Computed values

Crystal & Space group & Case & Theory & Remark & Result \\
\hline
KNaAmTaO$_5$ & P4/nmm, no. 129 & - & DFT-r2SCAN & - & absolute value of the spin moment μ$_S$ at the Am site (SOC included) 5.37 μB \\
LaCuMgSe3 & P21/m & - & DFT-r2SCAN & - & phonon free energy at 50 K 25 meV/atom; phonon free energy at 100 K 20 meV/atom; phonon free energy at 200 K -2 meV/atom; phonon free energy at 298 K -36 meV/atom; phonon free energy at 600 K -184 meV/atom; phonon free energy at 1000 K -440 meV/atom \\
Sc2S3 & C2/m & - & r2SCAN+SOC & - & undoped conductivity σ divided by scattering time τ at 600 K 2.5e-05 ×10¹⁸ per Ω m s; undoped conductivity σ divided by scattering time τ at 900 K 0.0034 ×10¹⁸ per Ω m s \\
AsCl$_{6}$Cs$_{2}$K & Fm$\bar{3}$m & - & DFT-HSE06 & - & calculated minimum direct band gap 4.32 eV; calculated E$_{gap}$ with SO coupling 4.29 eV \\
ScZrTi$_2$Bi$_2$ & I4mm, no. 107 & - & DFT-r2SCAN & - & Fermi-level density of states 0.52 per eV per atom \\
BaSrSn (101) surface & Pnma, no. 62 & top layer BaSn, then Ba & DFT-r2SCAN & - & outward displacement of the outermost Ba atoms relative to the slab centre 0.16 angstrom; outward displacement of the outermost Sn atoms relative to the slab centre -0.30 angstrom \\
V$_7$Se$_{12}$ & C2/m, no. 12 & - & r2SCAN+rVV10 & metallic, and in good metals electrons carry most of the heat & ratio of bulk to shear moduli (K/G) 1.63; longitudinal wave velocity 3.89 km s⁻¹; shear-wave speed c$_s$ 2.26 km s⁻¹; v$_m$ 2.51 km s⁻¹; Debye temperature T$_D$ 276 K; κ$_L$,min 0.64 W/mK \\
C$_5$H$_3$I$_2$N & Fmm2, no. 42 & - & DD-PBE0 & - & calculated minimum direct band gap 5.406 eV \\